Calculated properties

At the r²SCAN+rVV10 level, the yttrium chloride YCl4 (C2/m) shows a vibrational entropy S_vib at T = 50 K of 43.0 J/(mol K), a vibrational entropy S_vib at T = 100 K of 90.0 J/(mol K), a vibrational entropy S_vib at T = 200 K of 157.5 J/(mol K), a vibrational entropy S_vib at T = 298 K of 202.5 J/(mol K), a vibrational entropy S_vib at T = 600 K of 286.5 J/(mol K) and a vibrational entropy S_vib at T = 1000 K of 349.5 J/(mol K).

At the r2SCAN meta-GGA level, P1 Sc2 Se1 (P4/mmm) shows a 298.15 K entropy of 111.00 J/(mol K).

At the PBEsol+DMFT level, the Mn-Co-Pt compound Mn2CoPt (Cmmm) (on the lattice of Mn2CoNi) shows an electronic specific heat coefficient of 25.076 mJ/(mol K²).

At the PET-OMAD-S (machine-learned potential) level, trigonal barium silicide (BaSi2) (P-3m1) (at 2 GPa) shows a 298.15 K entropy of 94.05 J/(mol K).

At the PET-OMat, harmonic, at constant volume, on a structure that the potential relaxed and DFT didn't level, RhNb2O7 (P21/c) shows a harmonic phonon heat capacity at 298 K calculated with a machine-learned potential of 189 J/(mol K).

According to PBEsol+DMFT, the Nb-Mn compound Nb2Mn (I4/mmm) has an electronic specific heat coefficient of 4.695 mJ/(mol K²).

According to PBEsol+DMFT, a sheet of MnTa2S6 (C2/m) (1 layer) has an electronic specific heat coefficient of 20.736 mJ/(mol K²).

According to r2SCAN meta-GGA, the copper aluminum silicide Cu5AlSi (Cmcm) has an energy above the convex hull of 95 meV atom⁻¹, a cohesive energy of 4.01 eV/atom, a density of states at the Fermi energy of 0.23 per eV per atom, a Sommerfeld constant without mass enhancement of 3.78 mJ/(mol K²) and a density of 7.12 g/cm^3.

According to PET-MAD, harmonic, at constant volume, on a structure that the potential relaxed and DFT didn't, the barium hafnium tungsten oxide BaHfWO6 (Pnnm) has a harmonic phonon heat capacity at 298 K calculated with a machine-learned potential of 174.6 J/(mol K).

According to r2SCAN meta-GGA, F2 O1 Se1 Sm2 (P63/m) has a CV at 50 K of 30.0 J/(mol K), a CV at 100 K of 73.2 J/(mol K), a CV at 200 K of 116.4 J/(mol K), a CV at 298 K of 132.0 J/(mol K), a CV at 600 K of 144.6 J/(mol K) and a CV at 1000 K of 147.6 J/(mol K).

According to a learned potential, harmonic, on a structure that the potential relaxed and DFT didn't, (NO)(PF6) (nitrosyl hexafluorophosphate) (P1) has an upper-to-lower edge frequency ratio of the lowest phonon band gap (machine-learning potential, 1 if no gap) of 1.08, a vibrational zero-point energy calculated with a machine learning force field of 84.0 meV atom⁻¹ and a vibrational contribution to the entropy at T = 298 K (ML potential) of 205.2 J/(mol K).

At the a learned potential, harmonic, at constant volume, without any electrons' part, on a structure that the potential relaxed and DFT didn't level, As24 Cr1 Sb7 Te48 (Cm) shows a harmonic phonon heat capacity at 298 K calculated with a machine-learned potential of 1944 J/(mol K).

At the PBEsol+DMFT level, the Ti-Cu compound Ti3Cu4 (I4/mmm) (+0.5% uniaxial strain along [001]) shows an electronic specific heat coefficient of 16.247 mJ/(mol K²).

At the PBEsol+DMFT level, YNiAuZn (R3m) (+0.75% biaxial strain in the (0001) plane) shows an electronic specific heat coefficient of 6.020 mJ/(mol K²).

At the r²SCAN+U level, the bismuth manganese oxide Bi4Mn6O19 (I23) shows an energy above the convex hull of 72 meV atom⁻¹, a density of states at the Fermi energy of 0.36 per eV per atom, a Sommerfeld constant without mass enhancement of 24.4 mJ/(mol K²), a density of 7.53 g/cm^3 and a DFT+SOC formation energy of -1.516 eV/atom.

According to r²SCAN+U, quadruple perovskite LaCu3Mn4O12 has an energy above the convex hull of 0.0 meV atom⁻¹, a density of states at the Fermi energy of 0.15 per eV per atom, a Sommerfeld constant without mass enhancement of 7.0 mJ/(mol K²) and a density of 6.27 g/cm^3.

At the PBEsol+DMFT level, Mn6GaSn2Si3 (Cmmm) (at 4 GPa) shows an electronic specific heat coefficient of 76.82 mJ/(mol K²).

According to PBEsol+DMFT, C2 Hf1 N2 V3 (P3m1) (on the lattice of HfTa3C2N2) has an electronic specific heat coefficient of 35.928 mJ/(mol K²).

According to r2SCAN meta-GGA, Mn1 O1 Sb1 Sm1 (P4/nmm) has a CV at 50 K of 30.0 J/(mol K), a CV at 100 K of 58.0 J/(mol K), a CV at 200 K of 82.0 J/(mol K), a CV at 298 K of 90.4 J/(mol K), a CV at 600 K of 97.2 J/(mol K) and a CV at 1000 K of 98.8 J/(mol K).

According to PBEsol+DMFT, the magnesium molybdenum selenide MgMoSe4 (C2/c) has an electronic specific heat coefficient of 1.362 mJ/(mol K²).

According to r2SCAN meta-GGA, Hf4RhAu (P4/mmm) has an energy above the convex hull of 0.0 meV atom⁻¹, a cohesive energy of 6.27 eV/atom, a density of states at the Fermi energy of 0.50 per eV per atom, a Sommerfeld constant without mass enhancement of 7.14 mJ/(mol K²), a density of 14.41 g/cm^3 and a DFT+SOC formation energy of -0.565 eV/atom.

At the r2SCAN meta-GGA level, Ag1 As1 O6 Pt1 (P-31c) shows a CV at 50 K of 25.2 J/(mol K), a CV at 100 K of 63.9 J/(mol K), a CV at 200 K of 127.8 J/(mol K), a CV at 298 K of 166.5 J/(mol K), a CV at 600 K of 206.1 J/(mol K) and a CV at 1000 K of 217.8 J/(mol K).

According to PBEsol+DMFT, the Ta-Cr compound Ta5Cr3 (P4/mmm) has an electronic specific heat coefficient of 26.928 mJ/(mol K²).

According to r²SCAN+rVV10, CaMn8S16 (P-3m1) has a CV at 50 K of 92 J/(mol K), a CV at 100 K of 288 J/(mol K), a CV at 200 K of 492 J/(mol K), a CV at 298 K of 558 J/(mol K), a CV at 600 K of 608 J/(mol K) and a CV at 1000 K of 618 J/(mol K).